Simulation summary

According to r2SCAN+U shifted to the HSE06 gap, BaBe2MnF8 [C2/m] has a refractive index at 589 nm (along a) of 1.42, a refractive index at 589 nm (along b) of 1.42 and a refractive index at 589 nm (perpendicular to the ab plane) of 1.43.